Computed values

compound  theory  result
In0.1875Al0.625Ga0.1875N/GaN on GaN(0001)  HSE06 with spin–orbit coupling  calculated energy gap of In0.1875Al0.625Ga0.1875N 3.664 eV; calculated energy gap of GaN 3.223 eV
Ge/Zn0.5Mg0.5S0.625Te0.375 interface grown on Ge(110)  HSE06 with spin–orbit coupling  calculated energy gap of Ge 0.716 eV